First-principles data

crystal; symmetry; theory; result
Sc₄TaIr₅; P4/mmm; DFT-r2SCAN; "Js 0.011 T; DOS spin polarization at EF 3 %"
MnSn5Br12; C2/m; r2SCAN+U+rVV10; Js 0.099 T
Cu₂MnGaTe₄; I4̄2m; r2SCAN+rVV10; "Js 0.22 T; DOS spin polarization at EF 94 %"
Na₄CuTeO₆; C2/c; DFT-r2SCAN; Js 0.082 T
Fe₇Si; I4/mmm; DFT-r2SCAN; "Js 2.22 T; DOS spin polarization at EF -33 %"
AgV₄Se₈; F4̄3m; DFT-r2SCAN; "Js 0.26 T; DOS spin polarization at EF 31 %"
Cs₂VI₄Br₂; P1̄; r2SCAN+U+rVV10; Js 0.034 T
PaUO₄; P4/mmm; r2SCAN+U; "Js 0.42 T; DOS spin polarization at EF 99 %"
Zr₃AgO; Pm3̄m; DFT-r2SCAN; "Js 0.049 T; DOS spin polarization at EF 22 %"
C₁₂H₁₆FeN₂O₈; P1̄; r2SCAN+rVV10; Js 0.14 T
TlNpSnSe₃; P2₁/m; r2SCAN+rVV10; Js 0.26 T
Ni₉SnSi₂; P4/mmm; DFT-r2SCAN; "Js 0.042 T; DOS spin polarization at EF -52 %"
FrEuBr3; Cmcm; r2SCAN+rVV10; Js 0.43 T
ScPuCl₅; C2/c; r2SCAN+rVV10; Js 0.38 T
TlUTe2Br; P21/m; r2SCAN+rVV10; Js 0.13 T
CaCu5-type ThNi₅; -; DFT-r2SCAN; "Js 0.19 T; DOS spin polarization at EF -49 %"
Fe₂Si; Cmcm; DFT-r2SCAN; "Js 1.55 T; DOS spin polarization at EF -49 %"
EuLu₂Te₄; P2/m; r2SCAN+rVV10; "Js 0.34 T; DOS spin polarization at EF 94 %"
NaPu2Te3; Immm; r2SCAN+rVV10; "Js 0.66 T; DOS spin polarization at EF 100 %"
Fe₂NiZn; P4mm; DFT-r2SCAN; "Js 1.46 T; DOS spin polarization at EF -46 %"
Cu₃Se₂Cl₂; P2/m; DFT-r2SCAN; "Js 0.028 T; DOS spin polarization at EF -26 %"
Mn₃Cr₃Ti₂O₁₆; P1; r2SCAN+U; Js 0.69 T
HgMnBr4; R-3m; r2SCAN+U+rVV10; Js 0.34 T
CrSbSe; P213; DFT-r2SCAN; Js 0.53 T